Calculated properties

* Ba2PdAu3Sb4 (space group P-4m2, No. 115): r2SCAN+rVV10 energy above hull 39 meV/atom, cohesive energy 3.86 eV/atom, states at Fermi level 0.40 per eV per atom, unenhanced Sommerfeld coefficient 9.5 mJ/(mol K²), density 9.39 g/cm³, formation energy with spin-orbit coupling -0.708 eV/atom
* Pd3CuZn12 (space group P4/mmm): r²SCAN energy above hull 27 meV/atom, cohesive energy 2.40 eV/atom, states at Fermi level 0.27 per eV per atom, unenhanced Sommerfeld coefficient 10.2 mJ/(mol K²), density 8.85 g/cm³
* amorphous Zr63N37: r²SCAN (remark: a learned potential made the glass; some cells are partly ordered) vibrational entropy at 300 K 2.95 k_B per atom, zero-point energy 51.1 meV/atom
* 1T''-VTe2 (space group C2/m), -1% biaxial strain in the (010) plane: PBEsol+DMFT electronic heat capacity coefficient γ 8.805 mJ/(mol K²)
* silicon carbide (SiC) (space group I2_12_12_1, No. 24): r²SCAN lowest optical phonon at the zone centre (negative if imaginary) 251.7 cm⁻¹, mean linear thermal expansion coefficient at 300 K 2.623 10⁻⁶/K, mean Grüneisen parameter at 300 K 0.644, heat capacity at constant pressure at 300 K 30.54 J/(mol K), entropy at 298.15 K 21.78 J/(mol K); vs expt.: SiC (hexagonal, P63mc): linear thermal expansion coefficient = 4.7 10⁻⁶/K (mean value, temperature range unclear); SiC (phase not stated): Grüneisen parameter = 0.76 (300 K), standard entropy = 16.61 J/(mol K) (298.15 K); SiC (α (hexagonal), P63mc): heat capacity = 26.9 J/(mol K) (298 K)
* HfZr4N6 (space group Cmcm): r²SCAN energy above hull 39 meV/atom, cohesive energy 7.10 eV/atom, states at Fermi level 0.24 per eV per atom, unenhanced Sommerfeld coefficient 6.3 mJ/(mol K²), density 7.77 g/cm³, formation energy with spin-orbit coupling -1.838 eV/atom
* Ca2Ag7Zn (space group P-4m2, No. 115): r²SCAN energy above hull 93 meV/atom, cohesive energy 2.69 eV/atom, states at Fermi level 0.39 per eV per atom, unenhanced Sommerfeld coefficient 9.2 mJ/(mol K²), density 7.03 g/cm³
* Ba2TiO3H (space group Immm, No. 71): PBEsol+DMFT electronic heat capacity coefficient γ 17.500 mJ/(mol K²)
* Y8As3PS4 (space group R-3m, No. 166): r²SCAN energy above hull 7 meV/atom, cohesive energy 5.64 eV/atom, states at Fermi level 0.31 per eV per atom, unenhanced Sommerfeld coefficient 11.8 mJ/(mol K²), density 5.00 g/cm³
* ZrVCu (space group Amm2): r²SCAN energy above hull 53 meV/atom, cohesive energy 4.81 eV/atom, states at Fermi level 0.93 per eV per atom, unenhanced Sommerfeld coefficient 6.60 mJ/(mol K²), density 7.09 g/cm³
* BaPdGe3 (space group I4mm): r²SCAN energy above hull 0.0 meV/atom, cohesive energy 4.14 eV/atom, states at Fermi level 0.35 per eV per atom, unenhanced Sommerfeld coefficient 4.10 mJ/(mol K²), density 7.03 g/cm³
* Cu6Sn5 with 1/12 substitution of Cu atoms by Pt: r²SCAN volume change on forming from the elements -6.01 %, heat of formation -0.1004 eV/atom, energy above competing phases 0.0085 eV/atom
* Sr2Zn3In (space group Fmmm): r²SCAN energy above hull 30 meV/atom, cohesive energy 2.06 eV/atom, states at Fermi level 0.68 per eV per atom, unenhanced Sommerfeld coefficient 9.60 mJ/(mol K²), density 5.06 g/cm³
* VMoN2 (space group Pmm2): PBEsol+DMFT electronic heat capacity coefficient γ 5.924 mJ/(mol K²)
* Ba6Sr2Ag (space group P-6m2, No. 187): r²SCAN energy above hull 50 meV/atom, cohesive energy 2.11 eV/atom, states at Fermi level 0.76 per eV per atom, unenhanced Sommerfeld coefficient 16.20 mJ/(mol K²), density 3.46 g/cm³
* Co4Rh (space group I4/m, No. 87), at 4 GPa: PBEsol+DMFT electronic heat capacity coefficient γ 49.410 mJ/(mol K²)
* Ti3Mo2Co (space group P4/mmm, No. 123), (110) face, 8.7 Å film: PBEsol+DMFT electronic heat capacity coefficient γ 26.388 mJ/(mol K²)
* RuZn7 (space group Fm-3m, No. 225): PBEsol+DMFT electronic heat capacity coefficient γ 9.832 mJ/(mol K²)
* LaNb4O6 (space group P4/mmm, No. 123): r²SCAN energy above hull 81 meV/atom, cohesive energy 6.89 eV/atom, states at Fermi level 0.38 per eV per atom, unenhanced Sommerfeld coefficient 9.9 mJ/(mol K²), density 7.20 g/cm³
* V2MoFe (space group Fm-3m, No. 225): PBEsol+DMFT electronic heat capacity coefficient γ 4.356 mJ/(mol K²)
* B2 ScCu (space group Pm-3m): PET-OMAD-S (machine-learned potential) mean linear thermal expansion coefficient at 300 K 14.21 10⁻⁶/K, mean Grüneisen parameter at 300 K 1.609, heat capacity at constant pressure at 300 K 48.62 J/(mol K), entropy at 298.15 K 73.22 J/(mol K)
* MgAl2GeN4 (space group I-42m, No. 121): r²SCAN isochoric heat capacity (50 K) 5.6 J/(mol K), isochoric heat capacity (100 K) 30.4 J/(mol K), isochoric heat capacity (200 K) 86.4 J/(mol K), isochoric heat capacity (298 K) 127.2 J/(mol K), isochoric heat capacity (600 K) 176.0 J/(mol K), isochoric heat capacity (1000 K) 190.4 J/(mol K)
* WRu3 (space group I4/mmm, No. 139): PBEsol+DMFT electronic heat capacity coefficient γ 8.952 mJ/(mol K²)
* Mn2RhAu (space group Pmmm, No. 47): r²SCAN energy above hull 0.0 meV/atom, cohesive energy 4.26 eV/atom, states at Fermi level 0.13 per eV per atom, unenhanced Sommerfeld coefficient 1.16 mJ/(mol K²), density 11.39 g/cm³, formation energy with spin-orbit coupling -0.447 eV/atom